Calculated properties

According to r²SCAN, VWPt2 in Pmm2, No. 25 has a ΔHf of -0.43 eV per atom.